Compound	Space group	System	Functional	Remark	Volume [Å³ per atom]
ScCo6In4Ga2	P6/mmm	-	PBEsol	-	14.6
Co4PdPt3	P4mm	moments aligned ferromagnetically	PBEsol	-	12.8
Al5Fe6Ga3	Pm	-	r²SCAN	doubtful	13.6
LaRh	P2_1/m	-	HSE06	-	23.5
BrCu3I2	Imm2	-	r²SCAN	-	25.7
Au5Ir3	P4/mmm	-	SevenNet-l3i5 (machine-learned potential)	-	16.8
Fe4TaTi5	P4/mmm	-	r²SCAN	-	13.7
InNb3Ru4	R-3m	biaxially strained by -0.75% in the (0001) plane	r²SCAN	-	15.8
Tl(H2S)(SH)	P-1	-	r2SCAN+rVV10	-	18.2
Al2Au2CaSr	P-3m1	-	r²SCAN	-	23.8
CdCl6CsGa	P312	-	LDA	-	28.8
DyNa2O4Pr	I-4m2	-	r²SCAN	-	14.7
CuLaPdZn	R3m	-	LDA	-	18.8
CrSn	P2_12_12_1	-	r²SCAN	-	19.8
CaH3Li	Pm-3m	-	SCAN	-	9.4
In2La2Se3Te	Pm	-	PBEsol	-	26.6